formula & symmetry & functional & result \\
\hline
rubidium chromate & #62 & r²SCAN & RMS atomic displacement (O, a axis, 298 K) 0.158 Å; root mean square displacement (RMSD) of O along the crystallographic b axis at 298 K 0.169 Å; u_rms,∥c(O, 298 K) 0.166 Å \\
InCrF6 & #148 & r²SCAN+U & u_rms,∥c(In, 298 K) 0.077 Å; root mean square atomic displacement (In, ⊥ c, 298 K) 0.083 Å; u_rms,∥c(Cr, 298 K) 0.073 Å; root mean square atomic displacement (Cr, ⊥ c, 298 K) 0.079 Å; u_rms,∥c(F, 298 K) 0.115 Å; root mean square atomic displacement (F, ⊥ c, 298 K) 0.110 Å \\
Si2BP & I-42d & r²SCAN & u_rms,∥c(Si, 298 K) 0.064 Å; root mean square atomic displacement (Si, ⊥ c, 298 K) 0.065 Å; u_rms,∥c(B, 298 K) 0.067 Å; root mean square atomic displacement (B, ⊥ c, 298 K) 0.069 Å; u_rms,∥c(P, 298 K) 0.064 Å; root mean square atomic displacement (P, ⊥ c, 298 K) 0.063 Å \\
BaTeF6 & #43 & r²SCAN & RMS atomic displacement (Ba, a axis, 298 K) 0.103 Å; root mean square displacement (RMSD) of Ba along the crystallographic b axis at 298 K 0.108 Å; u_rms,∥c(Ba, 298 K) 0.112 Å; RMS atomic displacement (Te, a axis, 298 K) 0.131 Å; root mean square displacement (RMSD) of Te along the crystallographic b axis at 298 K 0.107 Å; u_rms,∥c(Te, 298 K) 0.106 Å \\
C7H3N2NaO6 & #152 & r²SCAN+rVV10 & u_rms,∥c(N, 298 K) 0.160 Å; root mean square atomic displacement (N, ⊥ c, 298 K) 0.166 Å; u_rms,∥c(H, 298 K) 0.208 Å; root mean square atomic displacement (H, ⊥ c, 298 K) 0.202 Å \\
AlSbO4 & Cmmm & r²SCAN & RMS atomic displacement (O, a axis, 298 K) 0.068 Å; root mean square displacement (RMSD) of O along the crystallographic b axis at 298 K 0.067 Å; u_rms,∥c(O, 298 K) 0.058 Å \\
Cr3B2 & #127 & r²SCAN & u_rms,∥c(Cr, 298 K) 0.050 Å; root mean square atomic displacement (Cr, ⊥ c, 298 K) 0.051 Å; u_rms,∥c(B, 298 K) 0.061 Å; root mean square atomic displacement (B, ⊥ c, 298 K) 0.060 Å \\
YCuMnTe3 & #63 & r²SCAN+rVV10 & RMS atomic displacement (Mn, a axis, 298 K) 0.105 Å; root mean square displacement (RMSD) of Mn along the crystallographic b axis at 298 K 0.163 Å; u_rms,∥c(Mn, 298 K) 0.117 Å; RMS atomic displacement (Te, a axis, 298 K) 0.109 Å; root mean square displacement (RMSD) of Te along the crystallographic b axis at 298 K 0.123 Å; u_rms,∥c(Te, 298 K) 0.111 Å \\
TlMo2O2Cl7 & #59 & r²SCAN+U+rVV10 & RMS atomic displacement (Tl, a axis, 298 K) 0.202 Å; root mean square displacement (RMSD) of Tl along the crystallographic b axis at 298 K 0.222 Å; u_rms,∥c(Tl, 298 K) 0.191 Å; RMS atomic displacement (Mo, a axis, 298 K) 0.131 Å; root mean square displacement (RMSD) of Mo along the crystallographic b axis at 298 K 0.118 Å; u_rms,∥c(Mo, 298 K) 0.144 Å \\
LaHfNbO6 & #163 & r²SCAN & u_rms,∥c(La, 298 K) 0.071 Å; root mean square atomic displacement (La, ⊥ c, 298 K) 0.097 Å; u_rms,∥c(Hf, 298 K) 0.091 Å; root mean square atomic displacement (Hf, ⊥ c, 298 K) 0.066 Å; u_rms,∥c(Nb, 298 K) 0.087 Å; root mean square atomic displacement (Nb, ⊥ c, 298 K) 0.066 Å \\
MgZnTe2 & Pmn21 & r²SCAN+rVV10 & RMS atomic displacement (Te, a axis, 298 K) 0.125 Å; root mean square displacement (RMSD) of Te along the crystallographic b axis at 298 K 0.125 Å; u_rms,∥c(Te, 298 K) 0.122 Å \\
GeNb3S6 & #193 & r²SCAN & u_rms,∥c(Ge, 298 K) 0.213 Å; root mean square atomic displacement (Ge, ⊥ c, 298 K) 0.113 Å; u_rms,∥c(Nb, 298 K) 0.072 Å; root mean square atomic displacement (Nb, ⊥ c, 298 K) 0.063 Å; u_rms,∥c(S, 298 K) 0.080 Å; root mean square atomic displacement (S, ⊥ c, 298 K) 0.074 Å \\
Ag2In2SiS6 & #9 & r²SCAN & RMS atomic displacement (Ag, a axis, 298 K) 0.174 Å; root mean square displacement (RMSD) of Ag along the crystallographic b axis at 298 K 0.182 Å; u_rms,∥c(Ag, 298 K) 0.189 Å; RMS atomic displacement (In, a axis, 298 K) 0.112 Å; root mean square displacement (RMSD) of In along the crystallographic b axis at 298 K 0.133 Å; u_rms,∥c(In, 298 K) 0.110 Å \\
Rb2BiMoO4(PO4) & #73 & r²SCAN & RMS atomic displacement (Rb, a axis, 298 K) 0.143 Å; root mean square displacement (RMSD) of Rb along the crystallographic b axis at 298 K 0.170 Å; u_rms,∥c(Rb, 298 K) 0.127 Å; RMS atomic displacement (Bi, a axis, 298 K) 0.087 Å; root mean square displacement (RMSD) of Bi along the crystallographic b axis at 298 K 0.084 Å; u_rms,∥c(Bi, 298 K) 0.105 Å \\
Cs3Ga2F9 & #194 & r²SCAN & u_rms,∥c(Cs, 298 K) 0.157 Å; root mean square atomic displacement (Cs, ⊥ c, 298 K) 0.137 Å; u_rms,∥c(Ga, 298 K) 0.118 Å; root mean square atomic displacement (Ga, ⊥ c, 298 K) 0.117 Å; u_rms,∥c(F, 298 K) 0.141 Å; root mean square atomic displacement (F, ⊥ c, 298 K) 0.145 Å \\
Cr2VS4 & C2/m & r²SCAN & RMS atomic displacement (Cr, a axis, 298 K) 0.074 Å; root mean square displacement (RMSD) of Cr along the crystallographic b axis at 298 K 0.074 Å; u_rms,∥c(Cr, 298 K) 0.071 Å; RMS atomic displacement (V, a axis, 298 K) 0.074 Å; root mean square displacement (RMSD) of V along the crystallographic b axis at 298 K 0.079 Å; u_rms,∥c(V, 298 K) 0.075 Å \\